Computed values

| compound | symmetry | method | result |
|---|---|---|---|
| iron distannide | P4/mmm, #123 | DFT-PBEsol | volume of the conventional unit cell 57.55 Å³; number of atoms in the cell 3 |
| iridium | - | revPBE | volume of the conventional unit cell (4 atoms) 58.31 Å³ |